DFT results

Within SCAN, Ga₂Sn₂S₅ (Pna2₁, #33) is found to have a calculated least direct gap of 1.96 eV.

Within HSE06 with spin-orbit coupling, NaLi₂Ca₃Mg₃SbAs₂Te₃ (P31m, #157) is found to have an excess of the least direct gap over the band gap by HSE06 with spin-orbit coupling of 0.06 eV and a narrowing of HSE06's band gap by spin-orbit coupling of 0.19 eV.

Within r2SCAN with hybrid band edges, 4H-SiC with a Ta₀.₉La₀.₁O₁.₇₅N₀.₄₄ overlayer (remark: a learned potential made the glass; this method failed a lab check: barrier for electrons) is found to have an electron barrier of -0.028 eV.

Within DFT (r2SCAN), Y₂Ti₂O₇ (yttrium dititanate) (Cmc2₁, #36) is found to have a bulk over shear modulus of 3.21, a longitudinal sound speed of 6.73 km/s, a transverse sound speed of 3.16 km/s, a mean sound speed of 3.55 km/s, a Debye temperature of 465 K and a minimum lattice thermal conductivity of 1.4 W/(m K).

AgZnInTe3 (Cm) was studied in r2SCAN+rVV10 (remark: without LO-TO splitting), where its highest zone-center phonon frequency equals 189 cm-1.

Y₄RhIr₂ (R-3m, #166) was studied in DFT (r2SCAN), where its interband ε2 (0.5 eV) equals 31, its interband ε2 (0.75 eV) equals 35, its interband ε2 (1 eV) equals 36, its interband ε2 (1.25 eV) equals 27, its interband ε2 (1.5 eV) equals 24 and its interband ε2 (2 eV) equals 17.

Zr₆CoPd₂ (P-62m, #189) was studied in DFT (r2SCAN), where its absorption of a small sphere in water (400 to 700 nm) equals 15 μm²/μm³ and its absorption of a small sphere in water (700 to 1350 nm) equals 4.4 μm²/μm³.

Within r2SCAN+rVV10, a-Ge₂₅Se₆₄Si₁₁ (remark: a learned potential made the glass; its conductivities tend to be high) is found to have a Cahill-Pohl minimum thermal conductivity at 300 K of 0.26 W/(m K), a Cahill-Pohl minimum thermal conductivity at high temperature of 0.27 W/(m K), a longitudinal speed of sound of 2.27 km/s and a transverse speed of sound of 1.22 km/s.

Within r2SCAN+rVV10, C₆H₆ClN₅ (P2₁, #4) is found to have an energy above hull of 275 meV/atom, a cohesive energy of 4.78 eV/atom and a density of 1.60 g/cm³.

Within r2SCAN+rVV10, Cs₃NaNp₃S₈ (R-3m, #166) is found to have an electron mass (in the ab plane) of 5.7 m_e.

Within DFT (r2SCAN), Sr₄OF₆ (P4₂/nmc, #137) (T = 600 K) is found to have a lattice thermal conductivity within one 100 nm grain (a) of 2.2 W/(m K), a lattice thermal conductivity within one 100 nm grain (b) of 2.2 W/(m K) and a lattice thermal conductivity within one 100 nm grain (c) of 2.0 W/(m K).

Within r2SCAN+rVV10, Y₆PtTe₅ (C2/m, #12) is found to have a reflectance (450 nm) of 27 %, a reflectance (550 nm) of 26 %, a reflectance (633 nm) of 28 % and a reflectance (650 nm) of 29 %.

Within DFT (r2SCAN), TiGeO₄ (I-4m2, #119) (T = 600 K) is found to have a lattice thermal conductivity within one 100 nm grain (a) of 8.1 W/(m K), a lattice thermal conductivity within one 100 nm grain (b) of 8.1 W/(m K) and a lattice thermal conductivity within one 100 nm grain (c) of 4.8 W/(m K).

PtRhSnO₆ (P4₂nm, #102) was studied in DFT (r2SCAN), where its calculated band gap equals 0.28 eV.

La2Pt3Ge (Pmm2) was studied in DFT (r2SCAN), where its states at the Fermi level equals 0.49 per eV per atom.

Within hybrid DFT (HSE06), AgAuHF₆ (P1, #1) is found to have a calculated band gap of 2.60 eV.

Ba₃WN₃ (P6₃/m, #176) was studied in r2SCAN+rVV10, where its colour CIELAB (L*) equals 54, its colour CIELAB (a*) equals -2, its colour CIELAB (b*) equals -9 and its colour CIELAB (C*) equals 9.

Within r2SCAN+rVV10, SbI3Br2Cl6 (P-1) is found to have a bulk modulus of 11 GPa.

HfAlB₄ (P6/mmm, #191) was studied in DFT (r2SCAN), where its field gradient Vzz (Hf) equals 8.28 ×10²¹ V/m², its field gradient's asymmetry (Hf) equals 0.00, its quadrupole coupling size (Hf) equals 675 MHz, its highest NQR line (Hf) equals 145 MHz, its field gradient Vzz (Al) equals 0.60 ×10²¹ V/m² and its field gradient's asymmetry (Al) equals 0.00.

Within DFT (r2SCAN), Sc₅ZrIn₄ (P4/mmm, #123) is found to have an absorption of a small sphere in water (400 to 700 nm) of 15 μm²/μm³ and an absorption of a small sphere in water (700 to 1350 nm) of 7.0 μm²/μm³.

Within DFT (r2SCAN), a neutral Cl interstitial (Clᵢ) in RbLi₂YCl₆ (R-3, #148) (40-atom supercell, elemental reference states) (remark: doubtful: it includes the strain energy of another functional's geometry) is found to have a formation energy of 0.76 eV.

WPd₄Pt (P2/m, #10) was studied in DFT (r2SCAN), where its plasma frequency equals 4.98 eV, its rms Fermi velocity equals 4.43 ×10⁵ m/s, its resistivity times mean free path equals 9.67 ×10⁻¹⁶ Ω m², its lowest plasma frequency equals 3.12 eV, its highest plasma frequency equals 6.29 eV and its resistivity times mean free path along best axis equals 6.25 ×10⁻¹⁶ Ω m².

Within r2SCAN+SOC, La₃PS₆ (Cmc2₁, #36) is found to have a r2SCAN gap with the coupling of 2.12 eV.

ternary skutterudite Ge3Ir2Se3 (R-3) was studied in DFT (r2SCAN), where its mean electron effective mass equals 0.44 m_e.